Simulation summary

Calculations on the Au-Cu compound AuCu2 (Fm-3m, no. 225) with GGA-PBEsol yield a conventional cell volume of 195.8 Å³ and a number of formula units Z of 4.
Calculations on Ca3Ge (Pnma) with GGA-PBE yield a unit cell volume of 517.8 Å³ and a number of atoms in the cell of 16.
With MACE-MPA-0 (machine-learned potential), we obtain for the vanadium platinum oxide VPtO4 (I41md, no. 109) (remark: not the ground state) a unit-cell volume (Z = 4) of 260.0 Å³.
With r²SCAN, we obtain for the Li-Rh-Sn compound LiRh2Sn (Fm-3m, no. 225) a cell volume V of 231.9 Å³ and a number of formula units Z of 4.
With r²SCAN+D4, we obtain for the Mg-Cu-Zn compound MgCuZn2 (Cmmm, no. 65) a cell volume V (Z = 2) of 114.8 Å³.
Calculations on BaSrAu4Al2Sn2 (Imma) with MACE-MPA-0 (machine-learned potential) yield a conventional cell volume of 982.0 Å³ and a number of formula units Z of 4.
Calculations on the calcium lutetium manganese silicide CaLuMn4Si4 (P4/mmm, no. 123) with r²SCAN yield a unit-cell volume (10 atoms) of 167.4 Å³.
With PET-OMAD-S (machine-learned potential), we obtain for SrAs2O6 (P-31m, no. 162) a volume of the conventional unit cell (9 atoms) of 114.4 Å³.